Simulation summary

Q: What does r2SCAN+rVV10 give for rhombohedral Bi3In3Se8 (R-3m)?
A: The Bi-projected mean phonon frequency is 67 cm^-1, the In-projected mean phonon frequency is 97 cm^-1 and the Se-projected mean phonon frequency is 114 cm^-1.